| Compound | Space group | Functional | Remark | Result |
|---|---|---|---|---|
| cubic Na4H3I | Pm-3m, No. 221 | LDA | - | volume of the conventional unit cell (8 atoms) 169.1 Å³; volume per atom 21.14 Å³ |
| orthorhombic K2AuSb | Cmcm, No. 63 | PBE | - | cell volume V 561.1 Å³; number of formula units Z 4 |
| Bi2Pd | I4/mmm | PBE+D3(BJ) | - | volume of the unit cell (Z = 2) 144.1 Å³; volume per atom 24.02 Å³ |
| rhombohedral strontium subnitride | R-3m, No. 166 | r2SCAN+rVV10 | - | cell volume (hexagonal axes) 263.8 Å³; number of atoms in the cell 9 |
| rutile GeO2 | P42/mnm | PBE | - | unit cell volume (Z = 2) 58.62 Å³ |
| tetragonal BaSr2Zn | I4/mmm, No. 139 | PET-OMat-S (machine-learned potential) | - | unit cell volume (Z = 4) 710.3 Å³ |
| NbW3 | P2/m | r2SCAN+rVV10 | - | unit cell volume (Z = 1) 64.69 Å³; volume per atom 16.17 Å³ |
| tetragonal hafnium germanate | I41/amd, No. 141 | LDA | - | unit cell volume 271.0 Å³; number of atoms in the cell 24; volume per atom 11.29 Å³ |
| InGa2N3 | P3m1 | PBE | - | volume of the unit cell (6 atoms) 80.24 Å³ |
| orthorhombic silica | Pna21, No. 33 | rigid-ion Morse (force field) | doubtful | cell volume V 181.6 Å³; number of formula units Z 4; volume per atom 15.13 Å³ |
| MgZnS2 | P3m1 | rSCAN | - | volume of the unit cell (4 atoms) 84.08 Å³ |
| monoclinic lutetium cobaltite | P21/m, No. 11 | r2SCAN+U | - | cell volume V 218.4 Å³; number of atoms in the cell 20 |